Computed values

| Formula | Space group | Theory | Effective mass of electrons [mₑ] |
|---|---|---|---|
| BaSSeSn | P6$_3$mc | r2SCAN+rVV10 | 1.60 |